Calculated properties

rhombohedral Fe₈Ir [R3̄]
functional: DFT-r2SCAN
unit cell volume (hexagonal axes): 327.8 Å³
number of formula units Z: 3

rhombohedral Na₂Hf₈C₇O₂ [R3̄m]
functional: r2SCAN+rVV10
conventional cell volume (hexagonal axes): 758.7 Å³
number of atoms in the cell: 57